Simulation summary

r²SCAN gives CaY3Ir in P21/m a net spin magnetic moment including spin–orbit interaction of 0.49 μB per formula unit.
r2SCAN with independent particles and HSE06's gap, where absorption reaches 1 per μm predicts that α-copper(I) azide (single point on the r2SCAN geometry) has a calculated optical gap E_opt of 2.41 eV. Measurements on CuN3 (I41/a) find a band gap of 4.17 eV.
r2SCAN+rVV10 shifted to the HSE06 gap gives (NH4)3Ta2(NH)3Cl7 in Cmcm a refractive index along the a axis at 589 nm of 1.92, a refractive index for 589 nm light polarised parallel to the b-axis of 2.00 and a refractive index along the c axis at 589 nm of 2.05.
r²SCAN predicts that HgAsOSe in C2 (remark: doubtful: it relaxed to a cell whose proportions differ from the given one's by over 8%) has a formation energy from the elements of -0.51 eV per atom.
HSE06, on the structure from r2SCAN+U predicts that nickel tantalate in P321 has an electronic part of the relative permittivity (εel) of 4.94.
r2SCAN+U gives Zn3Cr4PaO12 in Im-3 a g(EF) of 0.35 per eV per atom.
r²SCAN gives MgAlVO4 in Imma an average volume per atom of 10.1 A^3/atom.
r²SCAN predicts that Ba2PbAmO6 in P-1 has an Am 6d orbital occupancy per atom of 1.4, a barycentre of the filled part of the Am 6d band referenced to the valence band edge Ev of -3.63 eV, an Am 5f orbital occupancy per atom of 5.9, a barycentre of the filled part of the Am 5f band referenced to the valence band edge Ev of -1.40 eV, an O 2p orbital occupancy per atom of 4.9 and a barycentre of the filled part of the O 2p band referenced to the valence band edge Ev of -2.92 eV.